Within vdW-DF2, Gd1 In3 in No. 221 (remark: in its own antiferromagnetic order) is found to have a magnetic moment of 0.00 μB per formula unit.
Within r2SCAN+rVV10, Ni5 P1 Pt6 in No. 71 is found to have a total magnetic moment of 5.55 μB/formula unit.
Cl9 P1 Re1 in No. 2 was studied in r2SCAN+rVV10, where its total magnetic moment equals 0.00 μB/formula unit.
Within r²SCAN, Ga8 Ru1 U2 in No. 123 is found to have a magnetic moment per formula unit of 0.00 μB.